| compound | symmetry | functional | result |
|---|---|---|---|
| rhombohedral BKO2 | No. 167 | r2SCAN+rVV10 | cell volume V (hexagonal axes) 992.2 Å³; number of formula units Z 18; volume per atom 13.78 Å³ |
| tetragonal AsMgNTh | No. 129 | DFT (r2SCAN) | conventional cell volume (Z = 2) 161.4 Å³ |